{"compound": "monoclinic NiSc5", "space_group": "C2/m, monoclinic", "system": "at 8 GPa", "method": "HSE06", "calculated band-gap energy [eV]": 0.00}
{"compound": "orthorhombic AuPd4La", "space_group": "Cmmm, orthorhombic", "system": "on the lattice of LaPd4Cu", "method": "r2SCAN-L", "calculated band-gap energy [eV]": 0.00}
{"compound": "GeSn3S7Te", "space_group": "P3m1", "method": "HSE06", "calculated band-gap energy [eV]": 0.00}
{"compound": "Ag3VTe4", "space_group": "P-43m", "method": "PBEsol+DMFT", "calculated band-gap energy [eV]": 0.00}